When CuRuY (Imma) is calculated with r2SCAN+SOC, the volume of the conventional unit cell (Z = 4) is 203.7 Å³.